Computed values

Crystal, Space group, Functional, Result
IrAl5, No. 123, OFR2, volume of the conventional unit cell 91.54 Å³; number of formula units Z 1
MnP-type platinum silicide, -, r2SCAN meta-GGA, cell volume V (Z = 4) 120.6 Å³